Computed values

MgGa4O7 (C2/c, No. 15)
functional: GGA-PBEsol
directional harmonic mean hole mass ⟨1/m_h*⟩⁻¹: 1.319 mₑ
Hill shear modulus: 43.49 GPa
Young's modulus (Voigt–Reuss–Hill average): 116.3 GPa
Poisson's ratio (Voigt–Reuss–Hill average): 0.338
aggregate compressional wave velocity V_P: 6.168 km/s

Sr3GeO (Pnma, No. 62)
functional: GGA-PBEsol
directional harmonic mean hole mass ⟨1/m_h*⟩⁻¹: 0.132 mₑ